First-principles data

Compound; Space group; Case; Theory; ρc_v [MJ/(m³ K)]
NiZnP4O12; C2/c; 300 K; r²SCAN+U; 2.26